Calculated properties

When LiLa6Sb (Fm-3m) is calculated with PBEsol, the net magnetic moment is 0.00 μB/formula unit.
When IrCo4 (C2/m) is calculated with SOGGA (remark: another spin order may be lower), the net magnetic moment is 6.14 μB/formula unit.
We ran r2SCAN on MgThN2 (Imma) and found that its net magnetic moment is 0.00 μB/formula unit.
When KBiTi2O6 (Imm2) is calculated with r2SCAN, the net magnetic moment is 0.00 μB/formula unit.
We ran r2SCAN on CsH4F5 (I41/a) and found that its net magnetic moment is 0.00 μB/formula unit.
We ran r2SCAN+rVV10 on In3Te2 (P-3m1) and found that its net magnetic moment is 0.00 μB/formula unit.
When VRuPtAu (Pmmm) is calculated with AM05, the net magnetic moment is 0.43 μB/formula unit.
When olivine-type LiHoSiO4 is calculated with r2SCAN+rVV10 (remark: 4f moments left out), the net magnetic moment is 0.00 μB/formula unit.
When Ba2B3S6Br (P-1) is calculated with HSE06, the net magnetic moment is 0.00 μB/formula unit.
When rock-salt ZrN is calculated with HSE06, the net magnetic moment is 0.00 μB/formula unit.
We ran r2SCAN on YGaO3 (R-3) and found that its net magnetic moment is 0.00 μB/formula unit.
When Gd4PbSb2 (I-42d) is calculated with r2SCAN+rVV10, the net magnetic moment is 30.00 μB/formula unit.
We ran r2SCAN on Zr5CuP3 (Amm2) and found that its net magnetic moment is 0.00 μB/formula unit.
When Li3Sc2Sn3 (P63/mcm) is calculated with r2SCAN, the net magnetic moment is 0.00 μB/formula unit.
We ran r2SCAN on Ta2Co5Ni (Amm2) and found that its net magnetic moment is 2.86 μB/formula unit.
When Y5ZrN4F4 (R-3m) is calculated with r2SCAN+D4, the net magnetic moment is 0.00 μB/formula unit.
We ran r2SCAN on GaRuO4 (P2/c) and found that its net magnetic moment is 0.00 μB/formula unit.
We ran r2SCAN on LaNi12B6 (Cmc21) and found that its net magnetic moment is 0.00 μB/formula unit.
When GdGe39PSe8S31 (P1) is calculated with r2SCAN (remark: the magnetic order is undecided), the net magnetic moment is 7.00 μB/formula unit.
We ran r2SCAN on CoPtNi (P3m1) (remark: another spin order may be lower) and found that its net magnetic moment is 2.91 μB/formula unit.
We ran r2SCAN on Eu3TaO6 (R-3) and found that its net magnetic moment is 20.0 μB/formula unit.
When CaMn2SbBi (P3m1) is calculated with optB88-vdW, the net magnetic moment is 0.01 μB/formula unit.
When MgS2O7 (P212121) is calculated with r2SCAN, the net magnetic moment is 0.00 μB/formula unit.
When LiZn3S3Cl (Pmn21) is calculated with r2SCAN+rVV10, the net magnetic moment is 0.00 μB/formula unit.
When MnZnO2 (P-4m2) is calculated with vdW-DF-cx (remark: other calculations of this phase find no net moment), the net magnetic moment is 4.98 μB/formula unit.
We ran r2SCAN+rVV10 on SnW2Se6 (P312) and found that its net magnetic moment is 0.00 μB/formula unit.
When Ti2CoB2 (Cmmm) is calculated with r2SCAN, the net magnetic moment is 1.09 μB/formula unit.
When NiRh2Sb3Te3 (P212121) is calculated with r2SCAN (remark: the magnetic order is undecided), the net magnetic moment is 0.00 μB/formula unit.
When Li5Ba2Cd12 (R-3m) is calculated with r2SCAN+rVV10, the net magnetic moment is 0.00 μB/formula unit.
We ran HSE06 on BiInO2 (P63/mmc) and found that its net magnetic moment is 0.00 μB/formula unit.
When CaAgCoAs2 (I-4m2) is calculated with PBE, the net magnetic moment is 0.00 μB/formula unit.
When IrSBr (Pmmn) is calculated with r2SCAN+rVV10, the net magnetic moment is 0.00 μB/formula unit.